crystal	symmetry	functional	result
La3Zn	Cmcm	r²SCAN	volume of the unit cell (16 atoms) 502.6 Å³
Ba2LaWO6	P2_1/c	r2SCAN+U	cell volume V (20 atoms) 321.2 Å³; volume per atom 16.06 Å³
quadruple perovskite NaCu3Ru4O12	-	PBE	conventional cell volume (40 atoms) 409.2 Å³
TaAl2	Cmmm	MACE-MPA-0 (machine-learned potential)	cell volume (12 atoms) 192.4 Å³
Cs2RbIrO6	Fm-3m	PBEsol	cell volume (Z = 4) 758.0 Å³
ordered SrSe0.5Te0.5	R-3m	r2SCAN+rVV10	unit cell volume (hexagonal axes, 12 atoms) 403.1 Å³; volume per atom 33.59 Å³
SrCu2F6	P-31m	PET-OMat-S (machine-learned potential)	unit-cell volume (9 atoms) 130.4 Å³
SrNi2Fe2O7	I4/mmm	r2SCAN+U	cell volume V 255.4 Å³; number of formula units Z 2